Computed values

CuScCl$_{4}$ (No. 13) by r2SCAN+D4 => net magnetic moment 0.00 μB per formula unit
CoIn$_{2}$TiO$_{6}$ (No. 146) by DFT-PBEsol (remark: another spin order may be lower) => total spin moment per formula unit 3.0 μB
HgCd4S5 (R3m) by DFT-r2SCAN => magnetic moment 0.00 μB per formula unit
MnCoNi6 (Pmm2) by DFT-PBE (remark: another spin order may be lower) => total spin moment per formula unit 8.69 μB
Ga4Te (P-3m1) by DFT-r2SCAN => total spin moment per formula unit 0.00 μB
Sr$_{4}$Ni$_{2}$O$_{7}$ (No. 64) by DFT-r2SCAN => net magnetic moment 2.00 μB per formula unit
MgTi5O10 (P21) by r2SCAN+U => magnetic moment 0.00 μB/formula unit
CuFe$_{2}$GeC$_{2}$O$_{4}$F$_{12}$ (No. 12) by r2SCAN+rVV10 (remark: the magnetic order is undecided) => total spin moment 1.00 μB/formula unit
AgCuPdO$_{2}$ (No. 2) by DFT-r2SCAN => total magnetic moment per formula unit 0.00 μB
Li$_{2}$HfO$_{3}$ (No. 15) by DFT-HSE06 => magnetic moment 0.00 μB per formula unit
Co$_{2}$CrRh$_{3}$S$_{8}$ (No. 166) by r2SCAN+rVV10 (remark: the magnetic order is undecided) => total magnetization per formula unit 3.00 μ_B
LiFeP$_{2}$S$_{6}$ (No. 5) by r2SCAN+rVV10 => magnetic moment 0.00 μB/formula unit
ZnTe (No. 205) by r2SCAN+rVV10 => magnetic moment 0.00 μB per formula unit
namansilite (NaMnSi$_{2}$O$_{6}$) by r2SCAN+U => net moment 4.0 μB/formula unit
CaLu$_{2}$O$_{4}$ (No. 62) by DFT-r2SCAN => total magnetic moment per formula unit 0.00 μB
Mn$_{2}$NiVO$_{6}$ (No. 11) by DFT-r2SCAN (remark: another spin order may be lower) => net moment 7.0 μB/formula unit
AuPS4 (C2/c) by r2SCAN+rVV10 => magnetic moment 0.00 μB/formula unit
NaBiS$_{2}$ (No. 141) by r2SCAN+rVV10 => total spin moment per formula unit 0.00 μB
Ag$_{2}$WO$_{4}$ (No. 1) by DFT-HSE06 => M$_{tot}$ 0.00 μB per formula unit
Rb2GeS3 (C2/m) by DFT-r2SCAN => magnetic moment per formula unit 0.00 μB
Sc$_{4}$As$_{3}$Te (No. 65) by DFT-r2SCAN => total spin moment 0.00 μB per formula unit
NiTaF$_{6}$ (No. 225) by DFT (LDA) (remark: another spin order may be lower) => M$_{tot}$ 1.00 μB per formula unit
CsBi$_{2}$CuS$_{4}$ (No. 36) by r2SCAN+rVV10 => magnetic moment 0.00 μB/formula unit
Co$_{2}$IrPd$_{5}$Pt$_{2}$ (No. 123) by DFT-r2SCAN => total magnetic moment 7.69 μB per formula unit